Computed values

At the DFT (r2SCAN) level, CuZnTe2 (space group P3m1, #156) shows a reflectance at 589 nm of 6.917 %, a refractive index at 589 nm of 1.601, an extinction coefficient at 589 nm of 0.339, a refractive index at 193 nm of 1.734 and an extinction coefficient at 193 nm of 2.144. At the DFT-PBEsol level, ScAlPAs (space group I41md, #109) shows a reflectance at 589 nm of 57.45 %, a refractive index at 589 nm of 5.209, an extinction coefficient at 589 nm of 3.227, a refractive index at 193 nm of 1.182 and an extinction coefficient at 193 nm of 2.385.